C32H26CoF6N4O6 [P-1] / r²SCAN+rVV10 / depth of the other spin channel's band edge below the valence band maximum 0.58 eV / spin splitting between the conduction band edges 0.06 eV
Cs2 F6 Mn1 Na1 [I4/mmm] / r²SCAN+U / depth of the other spin channel's band edge below the valence band maximum 1.74 eV / spin splitting between the conduction band edges 2.15 eV
Ce3 La1 Na4 S8 [R-3m] / DFT-r2SCAN / depth of the other spin channel's band edge below the valence band maximum 0.03 eV / spin splitting between the conduction band edges 0.05 eV
Li4Sc3NpTe8 [R-3m] / r²SCAN+rVV10 / depth of the other spin channel's band edge below the valence band maximum 0.64 eV / spin splitting between the conduction band edges 0.11 eV
CsK2PuCl6 [R3] / r²SCAN+U / depth of the other spin channel's band edge below the valence band maximum 1.88 eV / spin splitting between the conduction band edges 1.68 eV
Cl6 K3 U1 [P21/c] / r²SCAN+U / depth of the other spin channel's band edge below the valence band maximum 3.38 eV / spin splitting between the conduction band edges 0.09 eV
Cs2 Cu3 F12 Ir1 [R-3m] / r²SCAN+U / depth of the other spin channel's band edge below the valence band maximum 0.29 eV / spin splitting between the conduction band edges 1.48 eV
Cs1 O8 Pu1 S2 [R-3] / r²SCAN+U / depth of the other spin channel's band edge below the valence band maximum 2.01 eV / spin splitting between the conduction band edges 1.70 eV